Crystal; Symmetry; Method; Result
cubic Ti₃AlN; Pm-3m, cubic; GGA-PBEsol; volume of the unit cell (Z = 1) 68.20 Å³
AlGaP2; Pmn21; GGA-PBEsol; "unit cell volume 162.3 Å³; number of atoms in the cell 8"